Calculated properties

La<sub>2</sub>YLuO<sub>6</sub> (space group No. 187) by HSE06 → unit cell volume 202.4 Å³, number of formula units Z 1
rock-salt europium selenide by BEEF-vdW → unit cell volume (8 atoms) 240.4 Å³
Sc<sub>2</sub>SnSe<sub>4</sub> (space group No. 12) by AM05 → unit-cell volume 365.4 Å³, number of atoms in the cell 14
CrGeO<sub>4</sub> (space group No. 88) by HSE06 → conventional cell volume (Z = 8) 445.4 Å³
LiNb8O14 (space group Pbam) by r2SCAN → cell volume V 559.8 Å³, number of atoms in the cell 46
ReCo3Ge5Te3 (space group Pc) by r2SCAN → volume of the unit cell 443.0 Å³, number of atoms in the cell 24
CuNiVO<sub>4</sub> (space group No. 2) by r²SCAN+U → cell volume V (14 atoms) 197.3 Å³, volume per atom 14.09 Å³
BaSb<sub>2</sub>O(BO<sub>3</sub>)<sub>2</sub> (space group No. 176) by r²SCAN+rVV10 → unit cell volume 976.3 Å³, number of atoms in the cell 72
Li2AgFeF6 (space group R3) by r²SCANh → conventional cell volume (hexagonal axes, Z = 3) 341.7 Å³, volume per atom 11.39 Å³
Cu<sub>3</sub>HgZn<sub>2</sub>GaSiTe<sub>8</sub> (space group No. 81) by HSE06 → unit cell volume (16 atoms) 453.4 Å³
Ba<sub>2</sub>AuO<sub>4</sub> (space group No. 139) by r²SCAN+D4 → cell volume (14 atoms) 227.8 Å³
Sc<sub>2</sub>OsZn (space group No. 123) by r2SCAN → volume of the unit cell (4 atoms) 70.32 Å³
B<sub>4</sub>P<sub>2</sub>BiSb (space group No. 115) by AM05 → unit cell volume (Z = 1) 119.2 Å³
CuSiO<sub>2</sub>F<sub>2</sub> (space group No. 11) by r²SCAN+rVV10 → cell volume V (12 atoms) 148.8 Å³
HoOCl (space group R-3m) by r²SCAN+rVV10 → unit-cell volume (hexagonal axes, 18 atoms) 337.9 Å³
Ti<sub>2</sub>Se<sub>3</sub> (space group No. 166) by GFN1-xTB (tight binding) → unit cell volume (hexagonal axes) 299.7 Å³, number of atoms in the cell 15
InAl<sub>3</sub>N<sub>4</sub> (space group No. 7) by r2SCAN → volume of the conventional unit cell 369.3 Å³, number of atoms in the cell 32
CrTiTaO<sub>6</sub> (space group No. 113) by r²SCAN+U → unit cell volume 193.3 Å³, number of formula units Z 2, volume per atom 10.74 Å³
Ca2LaIr (space group Pnma) by PBEsol → volume of the unit cell 468.7 Å³, number of atoms in the cell 16, volume per atom 29.29 Å³
tin dioxide (SnO<sub>2</sub>) (space group No. 180) by LDA → cell volume V 191.9 Å³, number of formula units Z 3
InAl<sub>3</sub>AsP<sub>3</sub> (space group No. 38) by PBEsol → cell volume 355.1 Å³, number of formula units Z 2, volume per atom 22.19 Å³
Ag<sub>25</sub>Bi<sub>3</sub>O<sub>18</sub> (space group No. 147) by r²SCAN+rVV10 → cell volume (46 atoms) 715.3 Å³
TeSe (space group P3121) by r²SCAN+rVV10 → conventional cell volume (Z = 3) 181.7 Å³
CTl4Cl6O (space group R3m) by rev-vdW-DF2 → unit cell volume (hexagonal axes) 1022 Å³, number of atoms in the cell 36
CoNiAu<sub>2</sub>Sn<sub>8</sub> (space group No. 139) by MACE-MPA-0 (machine-learned potential) → cell volume (24 atoms) 560.7 Å³
NbMoN<sub>2</sub> (space group No. 164) by PET-OMAD-S (machine-learned potential) → unit-cell volume 40.79 Å³, number of formula units Z 1, volume per atom 10.20 Å³
MgNi<sub>4</sub>O<sub>8</sub> (space group No. 166) by r²SCAN+U → conventional cell volume (hexagonal axes) 404.8 Å³, number of formula units Z 3
cesium sulfide (Cs<sub>2</sub>S) (space group No. 194) by PBEsol → unit-cell volume (6 atoms) 217.9 Å³
ScIn<sub>2</sub>YN<sub>4</sub> (space group No. 12) by PET-OMat-S (machine-learned potential) → volume of the conventional unit cell 209.3 Å³, number of atoms in the cell 16
OsNi<sub>2</sub>Si (space group No. 225) by PBEsol → unit cell volume 186.7 Å³, number of atoms in the cell 16
Ta<sub>3</sub>NbIn<sub>2</sub>C<sub>2</sub> (space group No. 156) by r2SCAN → unit-cell volume 124.6 Å³, number of atoms in the cell 8, volume per atom 15.58 Å³
MgFeCu<sub>2</sub> (space group No. 8) by r2SCAN → unit cell volume (Z = 38) 2082 Å³